DFT results

Crystal, Space group, Case, Theory, Remark, Energy of formation [eV per atom]
YSc2Mg5, I4/mmm, -, r2SCAN, -, -0.06
Co3Ga4, R-3m, -, LDA, doubtful: it includes the strain energy of another functional's geometry, -0.37
Fe2CoPd, I4/mmm, -, PBEsol, -, 0.05
Ba4CaH10, R-3m, -, r2SCAN, -, -0.58
IrV3O9, C2/c, -, r2SCAN, -, -2.16
Ba2IrCuO6, I4/m, -, r2SCAN, doubtful: it includes the strain energy of another functional's geometry, -1.74
C20H16Br2, P-1, -, r2SCAN+rVV10, -, -0.01
YPdGe2, R-3m, -, r2SCAN, -, -0.74
MgLaNdCoCd, Pmmm, 1 + 1 superlattice, PBEsol, -, -0.14
AgBC4P4, P-43m, -, AM05, doubtful: it includes the strain energy of another functional's geometry, 1.05
Y3As2, Pnma, -, r2SCAN+rVV10, -, -1.41
YIrBN, P4/nmm, -, r2SCAN, -, -1.29